Simulation summary

According to r²SCAN+rVV10, monoclinic ordered Bi2Te0.5S2.5 in C2/m, no. 12 has a K of 19.3 GPa.